Simulation summary

GdFeSb₃ (Pbcm, #57); DFT-r2SCAN; volume of the conventional unit cell 962.4 Å³; number of formula units Z 8
Ba₂Ge₄Te₃Se₇ (R32, #155); r2SCAN+rVV10; unit cell volume (hexagonal axes, 96 atoms) 2986 Å³; volume per atom 31.10 Å³
LaCu5Si (P21/c); DFT-r2SCAN; cell volume 419.4 Å³; number of atoms in the cell 28
pilsenite (Bi4Te3) (R-3m); rev-vdW-DF2; conventional cell volume (hexagonal axes, Z = 3) 728.3 Å³; volume per atom 34.68 Å³
zircon-type YAsO₄; r2SCAN+rVV10; unit cell volume (24 atoms) 311.8 Å³; volume per atom 12.99 Å³
La5Mn3N8 (P4/mmm); DFT-r2SCAN; cell volume V (16 atoms) 246.2 Å³
gamma-Ge₃N₄ (Fd3̄m, #227); PET-OMat-S (machine-learned potential); volume of the unit cell 573.2 Å³; number of formula units Z 8
MnRuIrSi (F-43m); DFT-r2SCAN; volume of the conventional unit cell (Z = 4) 208.8 Å³; volume per atom 13.05 Å³
MgRuO₄ (P2₁/c, #14); DFT-PBEsol; volume of the conventional unit cell 126.4 Å³; number of formula units Z 2
Sc₄CuAg₃ (P4/mmm, #123); DFT-r2SCAN; conventional cell volume (8 atoms) 153.4 Å³; volume per atom 19.18 Å³
Mg₂Au₃Zn₃ (Amm2, #38); PET-MAD-S 1.6 (machine-learned potential); volume of the unit cell (16 atoms) 268.5 Å³
VTcBr₂Cl₄ (C2/m, #12); r2SCAN+U+rVV10; unit-cell volume (16 atoms) 405.9 Å³
rocksalt NiO; DFT-HSE06; volume of the unit cell (Z = 4) 72.80 Å³; volume per atom 9.100 Å³
Cd2AsCl (I-42d); DFT-r2SCAN; unit-cell volume 470.3 Å³; number of formula units Z 4; volume per atom 29.39 Å³
PbHg₄Se₄Te (I4̄m2, #119); DFT-r2SCAN; volume of the conventional unit cell (Z = 2) 652.9 Å³
Zr₂₁S₈ (I4/m, #87); DFT-r2SCAN; unit cell volume 1148 Å³; number of formula units Z 2
ScPbS₂ (P4/mmm, #123); DFT (LDA); volume of the conventional unit cell (Z = 1) 83.79 Å³; volume per atom 20.95 Å³
Mn₃Al₄ (I4/mmm, #139); revTPSS; unit cell volume (14 atoms) 174.4 Å³; volume per atom 12.46 Å³
FrAu3SeS (Cm); DFT-PBEsol; unit cell volume 358.3 Å³; number of formula units Z 2
delafossite-type CuTaN₂; DFT-PBEsol; unit cell volume (hexagonal axes, Z = 3) 147.2 Å³; volume per atom 12.27 Å³
WBe₂₂ (Fd3̄m, #227); DFT-r2SCAN; unit cell volume (Z = 8) 1542 Å³; volume per atom 8.380 Å³
Ir3Co5 (I-4m2); PET-OMat-S (machine-learned potential); conventional cell volume (Z = 2) 194.9 Å³; volume per atom 12.18 Å³
Ba₄Ti₆O₁₃N (I4/mmm, #139); DFT-r2SCAN; volume of the conventional unit cell (Z = 2) 613.4 Å³
CoAg (Pm3̄m, #221); PET-OMat-S (machine-learned potential); conventional cell volume (2 atoms) 28.88 Å³; volume per atom 14.44 Å³